DFT results

CaCu2O4 [Ibam]; DFT (r2SCAN); net moment per formula unit 0.00 μB
full-Heusler Ru2TiSi; r²SCAN+rVV10; net moment per formula unit 0.00 μB
Co3PbN [Pm-3m]; DFT (PBE) (remark: another spin order may be lower); net moment per formula unit 3.95 μB
ZnHfN2 [Pna21]; DFT (r2SCAN); net moment per formula unit 0.00 μB
FeCo2As [Fm-3m]; DFT (r2SCAN); net moment per formula unit 6.57 μB
Cs2RuF2I3Br [Fmm2]; hybrid DFT (HSE06) (remark: another spin order may be lower); net moment per formula unit 2.00 μB
VPd2Au [P4/mmm]; DFT (r2SCAN); net moment per formula unit 0.00 μB
Cs2BiAuF6 [Fm-3m]; r²SCAN+rVV10; net moment per formula unit 0.00 μB